Simulation summary

Formula	Symmetry	System	Theory	Remark	Result	observed
LiNbMoO6	R3	-	r²SCANh	-	electronic permittivity 4.06; lowest optical vibration at Γ 184 cm⁻¹; highest vibration at Γ, with the longitudinal shift 895 cm⁻¹	-
Ca2EuV2O8	R-3m	-	r²SCAN	-	quadrupole coupling size (Eu) 603 MHz; highest NQR line (Eu) 181 MHz; field gradient Vzz (V) -0.90 ×10²¹ V/m²; field gradient's asymmetry (V) 0.00; quadrupole coupling size (V) 1.13 MHz; highest NQR line (V) 0.241 MHz	-
YFe2B2	I4/mmm	-	GGA-PBEsol	-	largest atomic moment 0.65 μB; magnetisation 0.00 T; size of the spin polarisation at Fermi level 0.00 %; lead of parallel spins over the best other order -6 meV per magnetic atom	-
PtGe2/Ge(111)	-	-	r²SCAN	-	interface energy 0.942 J/m²	-
C6H11BrN2O	P-1	-	r²SCAN+rVV10	-	shear modulus 5.6 GPa; Young's modulus 14.8 GPa; Poisson ratio 0.31; density 1.73 g/cm³; hydrostatic bulk modulus 12.5 GPa; universal anisotropy index 3.3	-
CuNi3O6	Cmmm	-	r²SCAN+DMFT at 600 K	-	resistivity's change with a tenth of the assumed scattering rate 43 %; paramagnet's electronic thermal conductivity at 600 K by DMFT 6.4 W/(m K)	-
Sr(111) on top of C-terminated tungsten carbide-type MoC(0001)	-	-	r²SCAN+rVV10	-	work of separation 3.32 J/m²; work of adhesion (at most twice the metal's surface energy) 0.86 J/m²; contact angle 0 degrees; spacing 1.77 Å	-
Ba3RhIn2	C2/c	-	r²SCAN	-	volume 38 Å³ per atom	-
ZrFeSi (101) surface	Pnma	-	r²SCAN	-	adsorption energy of H by r2SCAN -1.19 eV; adsorption energy of O by r2SCAN -3.01 eV; adsorption energy of H less that of O by r2SCAN 1.82 eV	-
Li4CoTiO6	C2	-	r²SCAN+U shifted to the HSE06 gap	-	refractive index at 589 nm (perpendicular to the ab plane) 2.25; refractive index at 589 nm (along b) 2.45; refractive index at 589 nm (along a) 2.48	-
Li2MgSnTe4	I-4	-	r²SCAN+rVV10	-	density 4.27 g/cm³; energy above competing phases 14 meV/atom; cohesive energy 3.08 eV/atom	-
Ti12RhGa3	P4/mmm	-	r²SCAN	-	formation energy -0.3 eV per atom	-
La3Ir2Ga4	C2/m	-	r²SCAN	-	elastic constant (C46) -0.6 GPa	-
half-Heusler LiCdP	F-43m	r²SCAN-relaxed geometry	r²SCAN with spin-orbit coupling	-	calculated band gap 1.1 eV	band gap = 1.3 eV (half-Heusler)
CaLaPt4	F-43m	-	r²SCAN	-	mean Bader charge (Ca) 1.40 e; mean Bader charge (La) 1.57 e; mean Bader charge (Pt) -0.74 e	-
CaIn2P2(0001)/LuVO4(100) interface	-	-	r²SCAN+rVV10	-	work of separation 0.813 J/m²; shortest distance across 2.12 Å; interface dipole -1.02 eV	-
Bi2As2O5S	P-1	-	r²SCAN	-	electronic permittivity 5.87	-
Sr2NF	I4_1/amd	-	r²SCAN shifted to the HSE06 gap	-	calculated onset above band gap 0.36 eV; onset of direct absorption at 10 per μm 2.69 eV; direct absorption at 589 nm 0.00 per μm; efficiency of an ideal solar cell 0.5 μm thick by direct absorption 12.7 %	-
LiInHfCl6	P-31c	-	r²SCAN+rVV10	-	quadrupole coupling size (In) 28.1 MHz; highest NQR line (In) 4.68 MHz; field gradient Vzz (Hf) -1.29 ×10²¹ V/m²; field gradient's asymmetry (Hf) 0.00; quadrupole coupling size (Hf) 105 MHz; highest NQR line (Hf) 22.5 MHz	-
YCr3(BO3)4	R32	-	r²SCAN+U and HSE06	-	strongest infrared line 1221 cm-1; strongest infrared line's intensity 8745 km/mol; total infrared intensity 20443 km/mol; highest polar longitudinal frequency 1449 cm-1	-
amorphous O66.67Si33.33	-	interstitial Au atom (Au_i)	HSE	this method missed its lab check; a learned potential made the glass; HSE06 spreads holes too much in silica	standard deviation over sites of the vertical level above valence band (charge +2 to +1) 0.45 eV; standard deviation over sites of the vertical level above valence band (charge +1 to 0) 0.66 eV; standard deviation over sites of the vertical level above valence band (charge 0 to +1) 0.38 eV; standard deviation over sites of the vertical level above valence band (charge 0 to -1) 0.16 eV; standard deviation over sites of the vertical level above valence band (charge -1 to 0) 0.78 eV	-
Nb2NiRh2	C2/m	-	r²SCAN	-	nearest neighbours (Nb–Rh) 2.62 Å; nearest neighbours (Nb–Ni) 2.64 Å	-
ilmenite-type ZnGeO3	R-3	vacant Zn site (Va_Zn)	HSE	further charges may be stable	transition level below conduction band (+3/+2) 3.62 eV; transition level above valence band (+2/-2) 1.31 eV; transition level below conduction band (+2/-2) 3.11 eV	-
RbTiP2O7	P21/c	-	r²SCAN+U	-	shear modulus 37.3 GPa; Young's modulus 91.3 GPa; Poisson ratio 0.22; density 3.28 g/cm³; hydrostatic bulk modulus 54.0 GPa; universal anisotropy index 0.75	-
Ag3ThBr2Cl6	C2/m	-	r²SCAN+rVV10	-	permittivity at 633 nm (ε1) 3.1; permittivity at 633 nm (ε2) 0.47	-
Cs2Rb2HgSb2	R-3m	-	HSE	-	calculated band gap 1.3 eV	-
SrYO(BO3)	Pnma	-	r²SCAN	-	electron mass (along b) 0.41 m_e; electron mass (along c) 0.70 m_e; electron mass (along a) 0.71 m_e	-
Hg2CdO2(SO4)	P-1	-	r²SCAN	-	gap slope with pressure -9.9 meV/GPa; calculated gap slope with log volume 0.56 eV; calculated least direct gap slope with log volume -0.82 eV; hydrostatic bulk modulus 56.1 GPa	-
gamma-Si3N4	Fd-3m	substitutional P impurity at the N site (P_N)	r²SCAN with HSE06 band edges	further charges may be stable	zero phonon line (electron capture at charge +1) 2.97 eV; relaxation energy (electron capture at charge +1) 0.70 eV; mean phonon energy (electron capture at charge +1) 92 meV; lower bound on the Huang Rhys factor (electron capture at charge +1) 7.6; classical barrier to nonradiative capture (electron capture at charge +1) 1.83 eV; emission peak if radiative (electron capture at charge +1) 2.27 eV	-
LaAuIn2	Cmcm	-	r²SCAN	-	colour CIELAB (L*) 82; colour CIELAB (a*) -2; colour CIELAB (b*) 2; colour CIELAB (C*) 3	-
ZnVAsO6	P-31c	-	r²SCAN	-	electrons per atom (filled shells, As 4p) 1.1; band centre from the valence band top (filled shells, As 4p) -5.53 eV; electrons per atom (filled shells, O 2p) 4.9; band centre from the valence band top (filled shells, O 2p) -2.72 eV	-
Y2CTe	P6_3/mmc	-	r²SCAN	-	calculated band gap 0.0 eV	-